Simulation summary

formula & space group & method & result \\
\hline
tetragonal MgZrCo2 & P4/mmm, No. 123 & r²SCAN & states at the Fermi level 0.29 per eV per atom \\
cubic MnPuF6 & Fm-3m, No. 225 & r2SCAN+U & field gradient Vzz (Mn) 0.00 ×10²¹ V/m²; field gradient Vzz (F) 7.57 ×10²¹ V/m²; field gradient's asymmetry (F) 0.05 \\